HSE06 gives rhombohedral Ca2CoWO6 (space group R3, rhombohedral) a theoretical smallest direct gap of 3.58 eV and a theoretical electronic band gap E$_g$ with SOC included of 3.32 eV.
HSE06 gives the point defect $\mathrm{O_{Sb}}$ in cubic Al$_4$Sb$_3$As (space group P$\bar{4}$3m, cubic) a (+1/-1) level relative to the valence band maximum of 0.78 eV and a (+1/-1) level's depth below the conduction band minimum of 0.65 eV.
r²SCAN+rVV10 with HSE06 band edges predicts that a hexagonal NbAu$_2$(10$\bar{1}$0)/orthorhombic MgTi$_2$O$_5$(001) Schottky contact (remark: this method failed a lab check: a barrier's change between two metals on one substrate) has a φ$_{Bn}$ of 0.56 eV and a φ$_{Bp}$ of 3.89 eV.
r²SCAN+rVV10 shifted to the HSE06 gap predicts that monoclinic Rb$_3$Tb$_2$HoTe$_6$ (space group C2/m, monoclinic) has a refractive index n (λ → ∞) of 2.47, an optical permittivity ε$_{opt}$ of 6.11, an optical constant n at 589 nm of 2.76, a Δn(λ → ∞) of 0.153, a refractive-index anisotropy at 589 nm of 0.274 and an absorption threshold for vertical transitions at α = 1 μm⁻¹ of 2.89 eV.
HSE06 predicts that the (011) surface of farringtonite Mg3(PO4)2 (space group P21/c) (ending in O over Mg, O, P and O, from the bulk band edges) has a valence band maximum below the vacuum level of 9.1 eV.
r²SCAN+rVV10 with HSE06 band edges gives Ni on Mg's site in Mg2HgTe3 (space group Cc) (site 4a at 0 0.08 0) a zero-phonon line for hole capture in charge state -1 of 1.38 eV, an E$_{rel}$ (h⁺ capture at q = -1) of 0.20 eV, an avg. phonon energy (h⁺ capture at q = -1) of 16 meV, a lower-bound Huang-Rhys factor for capture of a hole by the defect with charge -1 of 12.4, a classical barrier ΔE$_b$ for non-radiative hole capture in the -1 charge state of 1.74 eV and a luminescence peak if a centre of charge -1 captures a hole radiatively of 1.18 eV.
r²SCAN+rVV10 gives monoclinic Zn$_2$Al$_3$Sb$_3$Te$_2$ (space group C2, monoclinic) a crystal density of 4.80 g/cm^3, a formation energy with respect to competing phases of 28 meV per atom and a cohesive energy E$_c$ of 3.13 eV atom⁻¹.
r2SCAN predicts that cubic K$_4$NaCu$_3$F$_{12}$ (space group Im$\bar{3}$m, cubic) has a per-atom electron population of the occupied K(3p) states of 6.0, a potassium 3p band centre (filled states only, valence band top at zero) of -11.66 eV, a per-atom electron population of the occupied Cu(3d) states of 9.0, a copper 3d band centre (filled states only, valence band top at zero) of -2.98 eV, a per-atom electron population of the occupied F(2p) states of 5.7 and a fluorine 2p band centre (filled states only, valence band top at zero) of -3.68 eV.
r²SCAN+rVV10 predicts that orthorhombic PuSeI (space group Pmmn, orthorhombic) has a magnetic moment per atom of 0.0 Bohr magnetons per atom.
r2SCAN predicts that monoclinic ZrZn$_{11}$Al (space group C2/m, monoclinic) has an electric field gradient (EFG) V$_{zz}$ at zirconium nuclei of -0.78 ×10²¹ V/m², a (V$_{xx}$ − V$_{yy}$)/V$_{zz}$ at the Zr site of 0.49, a magnitude of the Zr quadrupole coupling constant of 3.33 MHz, a highest nuclear quadrupole resonance frequency of zirconium of 0.958 MHz, an electric field gradient (EFG) V$_{zz}$ at aluminum nuclei of -0.54 ×10²¹ V/m² and a (V$_{xx}$ − V$_{yy}$)/V$_{zz}$ at the Al site of 0.11.
r²SCAN+rVV10 gives monoclinic NdYBr$_5$ (space group P2$_1$/m, monoclinic) a hole effective mass along the b axis of 1.9 m₀ and an effective mass of holes in the c direction of 42 m₀.
r2SCAN predicts that cubic SrPtGe (space group P2$_1$3, cubic) has a magnetic moment per atom of 0.0 Bohr magnetons per atom.